manganese(II) orthovanadate (Mn3V2O8) (R-3m, rhombohedral); r²SCAN+U; conventional cell volume (hexagonal axes): 462.5 Å³; number of formula units Z: 3
PrSF (P4/nmm); r²SCAN; conventional cell volume (6 atoms): 108.5 Å³
magnesium zinc cobalt fluoride MgZn2CoF8 (P-1, triclinic); MACE-MPA-0 (machine-learned potential); conventional cell volume (12 atoms): 145.1 Å³
B20 AuBe; PBE; conventional cell volume: 104.7 Å³; number of atoms in the cell: 8
BaCu4Ag intermetallic (Cmmm, orthorhombic); r²SCAN; conventional cell volume: 213.7 Å³; number of formula units Z: 2
Pt2Si (I4/mmm); HSE06; conventional cell volume: 91.98 Å³; number of formula units Z: 2
TaRuCoAl intermetallic (P4mm, tetragonal); PET-OMat-S (machine-learned potential); conventional cell volume: 56.31 Å³; number of formula units Z: 1
Sc3RhPd2Ga3 intermetallic (P-62m, hexagonal); PBEsol; conventional cell volume (9 atoms): 148.8 Å³
10H-SiC (P3m1); PBE; conventional cell volume: 210.0 Å³; number of formula units Z: 10
Sr2CdZnO2S2 (P3m1, trigonal); HSEsol; conventional cell volume: 158.3 Å³; number of formula units Z: 1; volume per atom: 19.79 Å³
MgScIrCu intermetallic (F-43m, cubic); HSE06; conventional cell volume (Z = 4): 256.2 Å³
thallium cadmium telluride Tl2Cd3Te4 (Ibam, orthorhombic); r²SCAN+rVV10; conventional cell volume: 1203 Å³; number of atoms in the cell: 36
MgLi2 intermetallic (Fd-3m, cubic); r²SCAN; conventional cell volume: 480.5 Å³; number of formula units Z: 8
NiTiO3 (Pnma); PBEsol; conventional cell volume (20 atoms): 191.6 Å³; volume per atom: 9.578 Å³
tantalum cobalt arsenide Ta6CoAs2 (P-62m, hexagonal); r²SCAN; conventional cell volume (Z = 1): 147.0 Å³
praseodymium cobalt ruthenium silicide Pr2CoRu3Si4 (P-4m2, tetragonal); r²SCAN; conventional cell volume: 170.4 Å³; number of atoms in the cell: 10; volume per atom: 17.04 Å³